Calculated properties

With r2SCAN+rVV10, we obtain for monoclinic Ag2BiAsTe4 [P2/m, monoclinic] a permittivity at 633 nm (ε1) of -8.9 and a permittivity at 633 nm (ε2) of 75.
Calculations on rhombohedral MoPt3 [R-3m, rhombohedral] with HSE06 yield an elastic constant C13 of 162.4 GPa, an elastic constant C33 of 464.6 GPa, an elastic constant C44 of 69.17 GPa, a Poisson's ratio (Hill average) of 0.373, a longitudinal speed of sound in a polycrystal of 4.519 km/s and a transverse speed of sound in a polycrystal of 2.035 km/s.
With r2SCAN+rVV10, we obtain for amorphous 40.3HfO2·20.1La2O3·14.1Al2O3·25.5SiO2 (remark: a learned potential made the glass) a density of 5.997 g/cm³, a Young's modulus of 105.153 GPa, a mean coordination of the cations of 5.727, a mean bond length of 2.143 Å and a formation energy of -3.523 eV/atom.
With HSEsol, we obtain for monoclinic Mg2HgTe3 [Cc, monoclinic] a volume of 33 Å³ per atom.
With HSE06, on the structure from r2SCAN+U, we obtain for LaGdCuTiO6 [P-1] an electronic permittivity of 4.89.
With HSE06, we obtain for cubic Ra2InSbO6 [Fm-3m, cubic] a calculated least direct gap of 2.18 eV, a calculated band gap with spin-orbit coupling of 2.18 eV and a calculated least direct gap with spin-orbit coupling of 2.18 eV.
With optB88-vdW, we obtain for AgAl2AsSe2 [I-4m2] a lowest optical phonon at the zone centre (negative if imaginary) of 33.43 cm⁻¹.
With r²SCAN, we obtain for trigonal Fe2Co3Ga [P-3m1, trigonal] a mean Bader charge (Fe) of 0.31 e, a mean Bader charge (Co) of -0.28 e and a mean Bader charge (Ga) of 0.20 e.
With r²SCAN, we obtain for Pd2Pt2Cu5 [P-1] a states at the Fermi level of 0.41 per eV per atom.
With r²SCAN, we obtain for tetragonal Sc2Rh5ZnGe2 [P4/mbm, tetragonal] a calculated band gap of 0.0 eV.
With r²SCAN, we obtain for monoclinic NbRu2P12 [C2/c, monoclinic] a resistivity times mean free path along worst axis of 80.5 ×10⁻¹⁶ Ω m².
Calculations on the rhombohedral Bi2Te3(0001)/tetragonal WO3(001) heterointerface with r2SCAN+rVV10 with HSE06 band edges yield a valence offset (film less substrate) of 1.75 eV.
Calculations on Cr2ZrS4 [C2/m] with r²SCAN yield a rms displacement along one axis at 298 K (Cr) of 0.078 Å, a rms displacement along one axis at 298 K (Zr) of 0.076 Å and a rms displacement along one axis at 298 K (S) of 0.082 Å.
With HSE06, we obtain for Co on Ti's site in Sr5Ti2N6 [C2/c] a transition level above valence band (-1/-2) of 2.09 eV and a transition level below conduction band (-1/-2) of 0.50 eV.
Calculations on p-type carriers in monoclinic Ag3SiP7 [P2_1/m, monoclinic] with r2SCAN with spin–orbit coupling (remark: The undoped crystal's own electrons and holes change the coefficient by 10 μV/K or more up to 10¹⁸ per cm³ at 600 K and up to 10¹⁹ at 900 K, and the second set's often at heavier doping and lower temperature too. Those values hang on the gap, and on giving electrons and holes the same relaxation time. r2SCAN usually makes a gap too narrow. HSE06 gives these bands a gap of 0.96 eV) yield a Seebeck coefficient at 300 K (doping 1e+18 per cm³) of 506 μV/K, a Seebeck coefficient at 300 K (doping 1e+19 per cm³) of 310 μV/K, a Seebeck coefficient at 300 K (doping 1e+20 per cm³) of 132 μV/K and a Seebeck coefficient at 300 K (doping 1e+21 per cm³) of 43 μV/K.
Calculations on orthorhombic ordered In0.5Ga0.5Sb [Cmmm, orthorhombic] with HSE06 (remark: doubtful: it includes the strain energy of another functional's geometry) yield a formation energy of 0.2 eV per atom.
Calculations on TlSe-type KInS2 (at 300 K) with r²SCAN yield a lattice thermal conductivity within one 100 nm grain (a) of 1.1 W/(m K), a lattice thermal conductivity within one 100 nm grain (b) of 1.1 W/(m K) and a lattice thermal conductivity within one 100 nm grain (c) of 3.9 W/(m K).
Calculations on orthorhombic CaC7 [Cmmm, orthorhombic] (spin-orbit: if heavy) with isotropic Eliashberg theory in r2SCAN yield a superconducting temperature by isotropic Eliashberg theory of 17.3 K.
Calculations on Y6Al2BC [Fm-3m] with r²SCAN yield a net magnetic moment of 0.0 μB per atom.
Calculations on RuAl(110) on ZnTiO3(0001) (ilmenite structure) with r2SCAN+rVV10 yield a spacing of 1.93 Å.
With r²SCAN, we obtain for the 119Sn Mössbauer spectrum of orthorhombic SrPtSn2 [Immm, orthorhombic] a mean isomer shift against CaSnO3 or SnO2 of 1.99 mm/s.
With r²SCAN, we obtain for tetragonal Co2ZnGa [I4/mmm, tetragonal] an elastic constant (C11) of 272 GPa, an elastic constant (C12) of 37.8 GPa, an elastic constant (C13) of 117 GPa, an elastic constant (C33) of 194 GPa, an elastic constant (C44) of 134 GPa and an elastic constant (C66) of 63.6 GPa.
Calculations on tetragonal YPdSn2 [P4/nmm, tetragonal] with r²SCAN yield an absorption of a small sphere in water (400 to 700 nm) of 15 μm²/μm³ and an absorption of a small sphere in water (700 to 1350 nm) of 5.1 μm²/μm³.
With r2SCAN+rVV10, we obtain for amorphous 42.9Ta2O5·45.7ZrO2·11.4BaO (remark: a learned potential made the glass) a Cahill-Pohl minimum thermal conductivity at 300 K of 0.85 W/(m K), a Cahill-Pohl minimum thermal conductivity at high temperature of 0.93 W/(m K), a longitudinal speed of sound of 4.55 km/s and a transverse speed of sound of 2.44 km/s.
Calculations on the orthorhombic SrZrO3(010)/cubic Ge(100) heterointerface with r2SCAN+rVV10 (remark: this method missed its lab check) yield a valence offset (film less substrate) of -2.71 eV and a conduction offset (film less substrate) of 1.21 eV.
With r²SCAN, we obtain for monoclinic ScOsO4 [P2/c, monoclinic] a volume of 11 Å³ per atom.
With r2SCAN+rVV10 shifted to the HSE06 gap, we obtain for orthorhombic C5H4CuN3O [Pnma, orthorhombic] a refractive index at 589 nm (along a) of 2.03, a refractive index at 589 nm (along b) of 2.96 and a refractive index at 589 nm (along c) of 2.23.
Calculations on orthorhombic Fe3Pt4Ga [Pmmm, orthorhombic] with r²SCAN yield a formation energy of -0.4 eV per atom.
Calculations on Ba2IrPtO6 [Fm-3m] with SCAN (remark: not the ground state; doubtful: a missing or small moment may come from starting with too little spin, or none) yield a largest spin moment on one atom of 0.000 μB.
Calculations on Ba2Ta6O15(TeO3)2 [C2/m] with r²SCAN yield a mean electron effective mass of 1.00 electron masses.
Calculations on tetragonal Zr6CoCu [I4/mmm, tetragonal] with r²SCAN yield an interband ε2 (3 eV) of 15 and an interband ε2 (5 eV) of 9.1.
Calculations on a 2D sheet of ordered AuBr0.5I0.5 with PBEsol yield a lattice constant a of 5.796 Å, a lattice constant b of 5.977 Å and a height between the outermost atoms of 4.177 Å.